Calculations on AgO6RbTa2 in Fm-3m, #225 with LDA yield a net magnetic moment of 0.00 μB/formula unit. With r²SCAN+U, we obtain for AsCoO4 in P3121, #152 a total magnetic moment of 0.00 μB/formula unit.